Simulation summary

[r2SCAN] Ca3BCNCl2 (space group Pnma): energy of formation = -1.60 eV per atom
[r2SCAN + spin-orbit coupling] C22H18N4O2 (space group No. 2): r2SCAN gap with the coupling = 1.57 eV